DFT results

crystal & symmetry & case & theory & remark & unpaired electron count at charge +4 & unpaired electron count at charge +2 & unpaired electron count at charge -1 & unpaired electron count at charge -2 \\
\hline
Cd4S5Zn & R3m, No. 160 & Cd vacancy (VCd), Wyckoff position 3a (0, 0, 0.2) & r2SCAN with HSE06 band edges & further charges may be stable & 0.00 & 0.00 & 1 & 0.00 \\